Computed values

[DFT-PBEsol] Hf₃N₂O₃ (space group Cmcm): unit cell volume (Z = 4) = 442.1 Å³, volume per atom = 13.82 Å³
[PET-OMat-S (machine-learned potential)] tantalum monophosphide (TaP) (space group P-6m2): unit cell volume = 31.88 Å³, number of formula units Z = 1, volume per atom = 15.94 Å³
[r2SCAN+D3] metallic lead (Pb) (space group Fm-3m): unit cell volume (4 atoms) = 122.0 Å³, volume per atom = 30.49 Å³
[PBE+D3(BJ)] MoO₈SnTe (space group P3m1): unit cell volume (11 atoms) = 180.2 Å³
[DFT-PBEsol] Mg₂PdPt₄Zn₃ (space group Pmmm): unit cell volume (Z = 1) = 144.2 Å³, volume per atom = 14.42 Å³
[rev-vdW-DF2] Cd₂Mg₃Te₆Zn (space group P-4m2): unit cell volume (12 atoms) = 410.4 Å³
[DFT-r2SCAN] Cs₂GaLi₃O₄ (space group Ibam): unit cell volume (Z = 4) = 594.4 Å³
[vdW-DF2] HfO₈Sn₃ (space group C222): unit cell volume = 369.5 Å³, number of formula units Z = 2, volume per atom = 15.39 Å³
[DFT-PBEsol] GeSi₇Ta₂W₂ (space group Pm): unit cell volume = 169.2 Å³, number of formula units Z = 1, volume per atom = 14.10 Å³
[DFT-PBE] HfO₉Sn₃Zr₂ (space group Cmmm): unit cell volume = 435.7 Å³, number of atoms in the cell = 30
[HSE06+D3(BJ)] PtNiS4 (space group P2/m): unit cell volume (6 atoms) = 94.95 Å³
[vdW-DF-cx] B2 cobalt monoaluminide: unit cell volume (Z = 1) = 22.65 Å³